DFT results

Be (P63/mmc) | r2SCAN | unit cell volume (2 atoms) 15.80 Å³
monoclinic InAl5Sb5As (Pm) | PET-MAD-S 1.6 (machine-learned potential) | unit cell volume 351.2 Å³ | number of atoms in the cell 12 | volume per atom 29.27 Å³
Tm2CoB4 (Ibam) | PBE | unit cell volume (28 atoms) 401.2 Å³
triclinic Ca2MgAl2Se6 (P1) | PET-OMat-S (machine-learned potential) | unit cell volume 336.8 Å³ | number of formula units Z 1
monoclinic RhClI2 (C2/m) | r2SCAN+D3(BJ) | unit cell volume (16 atoms) 477.2 Å³ | volume per atom 29.83 Å³
trigonal NbSi7C8 (P3m1) | PBEsol | unit cell volume 172.6 Å³ | number of atoms in the cell 16
NdTe (Fm-3m) | PBE | unit cell volume (8 atoms) 267.6 Å³
MgZnO2 (P-4m2) | PBE+rVV10L | unit cell volume (4 atoms) 48.60 Å³
cubic EuF2 | r2SCAN | unit cell volume (Z = 4) 195.8 Å³
tetragonal KAg2SbSe4 (I-42m) | PBEsol | unit cell volume 449.9 Å³ | number of formula units Z 2 | volume per atom 28.12 Å³
monoclinic K3Sc3Se2STe3 (Cm) | LDA | unit cell volume 631.6 Å³ | number of atoms in the cell 24
trigonal Be2TiN2 (P-3m1) | r2SCAN+rVV10 | unit cell volume (5 atoms) 37.80 Å³